Simulation summary

Mo(110)–Li-terminated LiAlO2(101) (γ-LiAlO2 type) interface | r2SCAN+rVV10 (remark: this method failed a lab check: a work of adhesion's change between two substrates) | work of separation: 1.10 J/m² | work of adhesion (at most twice the metal's surface energy): 1.10 J/m² | contact angle: 132 degrees
I4/mmm Rb2CaH4(001) on I4/mmm CaO2(001) | r2SCAN+rVV10 | work of separation: 0.53 J/m² | shortest distance across: 2.36 Å | interface dipole: -0.96 eV
ZnTe(110) deposited on TiNiSn(110) | r2SCAN+rVV10 | work of separation: 2.09 J/m² | shortest distance across: 2.51 Å | interface dipole: -0.330 eV
Na(100) deposited on Ti3AlN(100) | r2SCAN+rVV10 | work of separation: 0.949 J/m² | shortest distance across: 3.30 Å | contact potential: -1.48 eV
HfSe3(001) deposited on ThOSe(001) | r2SCAN+rVV10 | work of separation: 0.27 J/m² | shortest distance across: 3.48 Å | interface dipole: -0.20 eV
Rh(001) on CoSi(001) (FeSi structure) | r2SCAN+rVV10 (remark: this method failed its lab check) | work of separation: 4.60 J/m² | work of adhesion (at most twice the metal's surface energy): 4.60 J/m² | contact angle: 60 degrees
KHgF3(110) deposited on hexagonal MoTe2(0001) | r2SCAN+rVV10 | work of separation: 0.331 J/m² | shortest distance across: 2.93 Å | interface dipole: 0.384 eV
F-43m YNiSb(110) on P42/nmc ZrO2(100) | r2SCAN+rVV10 | work of separation: 1.46 J/m² | shortest distance across: 1.94 Å | interface dipole: 0.738 eV
orthorhombic BaTiO3(100) deposited on Ba2TiO4(001) | r2SCAN+rVV10 | work of separation: 1.24 J/m² | shortest distance across: 1.88 Å | interface dipole: 2.09 eV
InSb(110) deposited on Sc2Si2O7(010) | r2SCAN+rVV10 | work of separation: 0.450 J/m² | shortest distance across: 2.29 Å | interface dipole: 1.12 eV
Fm-3m RbI(100) on Fd-3m MgIn2S4(100) | r2SCAN+rVV10 | work of separation: 0.289 J/m² | shortest distance across: 3.07 Å | interface dipole: -0.803 eV
NbP(101) deposited on Sr2PdO3(101) | r2SCAN+rVV10 (remark: this method failed a lab check: work of separation) | work of separation: 0.91 J/m²
P63/mmc Lu(0001) on Fm-3m CaF2(111) | r2SCAN+rVV10 (remark: this method failed a lab check: work of separation) | work of separation: 0.844 J/m²
ZrIr3(100) deposited on AlB2-type YSi2(10-10) | r2SCAN+rVV10 | work of separation: 6.76 J/m² | shortest distance across: 2.34 Å | contact potential: 0.595 eV
W(110)–Al2O3(01−12) (corundum structure) interface | r2SCAN+rVV10 (remark: this method failed a lab check: a work of adhesion's change between two substrates) | work of separation: 2.10 J/m² | work of adhesion (at most twice the metal's surface energy): 2.10 J/m² | contact angle: 118 degrees
Cu2CdSiTe4(001) deposited on SrTiO3(100) | r2SCAN+rVV10 | work of separation: 0.647 J/m² | shortest distance across: 1.91 Å | interface dipole: 2.03 eV
P4/nmm BaHI(001) on F-43m GaAs(110) | r2SCAN+rVV10 | work of separation: 0.168 J/m² | shortest distance across: 3.69 Å | interface dipole: -0.145 eV
Mo3Al2C(100) deposited on cubic TaN(100) | r2SCAN+rVV10 | work of separation: 3.70 J/m² | shortest distance across: 2.03 Å | contact potential: 1.16 eV
Fm-3m ZrB12(110) on F-43m GaSb(110) | r2SCAN+rVV10 (remark: this method failed a lab check: work of separation) | work of separation: 1.67 J/m²
Mo(110)–Ga2O3(100) (β-gallia structure) interface | r2SCAN+rVV10 (remark: this method failed a lab check: a work of adhesion's change between two substrates) | work of separation: 1.73 J/m² | work of adhesion (at most twice the metal's surface energy): 1.73 J/m² | contact angle: 119 degrees
Fm-3m SrS(100) on R-3m KNdS2(10-14) | r2SCAN+rVV10 | work of separation: 1.06 J/m² | shortest distance across: 2.92 Å | interface dipole: -0.239 eV
I-4 Cu2ZnGeTe4(100) on F-43m VFeSb(110) | r2SCAN+rVV10 | work of separation: 1.84 J/m² | shortest distance across: 2.32 Å | interface dipole: 0.44 eV
NiAl(110) deposited on BaAg2(011) | r2SCAN+rVV10 | work of separation: 1.62 J/m² | shortest distance across: 2.54 Å | contact potential: 2.56 eV
Ag(100) deposited on BeTe(100), lattice match 2 | r2SCAN+rVV10 (remark: this method failed a lab check: work of separation) | work of separation: 1.09 J/m²
TiAl(110) deposited on cubic CdS(110) | r2SCAN+rVV10 (remark: this method failed a lab check: work of separation) | work of separation: 1.46 J/m²
P4/nmm BiOBr(001) on Pnma Sb2Se3(100) | r2SCAN+rVV10 | work of separation: 0.220 J/m² | shortest distance across: 3.54 Å | interface dipole: -0.00232 eV
NaRhO2(10-14) deposited on SiC2N4(100) | r2SCAN+rVV10 | work of separation: 0.258 J/m² | shortest distance across: 2.01 Å | interface dipole: -0.380 eV
SnS(100) deposited on V2MoO8(010) | r2SCAN+rVV10 | work of separation: 0.76 J/m² | shortest distance across: 2.09 Å
P21/m HfSe3(001) on P21 HfZrO4(001) [ferroelectric hafnia (100)] | r2SCAN+rVV10 | work of separation: 0.388 J/m² | shortest distance across: 3.10 Å | interface dipole: -0.528 eV
TiN(100) deposited on V3Ge(100) | r2SCAN+rVV10 | work of separation: 2.68 J/m² | shortest distance across: 1.92 Å | contact potential: -0.854 eV
GeAsSe(001) deposited on Li2ZrF6(20-21) | r2SCAN+rVV10 | work of separation: 0.13 J/m² | shortest distance across: 2.86 Å | interface dipole: 0.09 eV
ZnSe(100) deposited on SiS2(010) | r2SCAN+rVV10 | work of separation: 0.332 J/m² | shortest distance across: 2.93 Å | interface dipole: 0.824 eV